crystal; system; theory; standard deviation σ_BEEF of the binding energy of adsorbed CO [eV]
fluorite-type cobalt disilicide; (1 1 1) surface; the study of adsorption in BEEF-vdW (on RPBE's structures); 0.18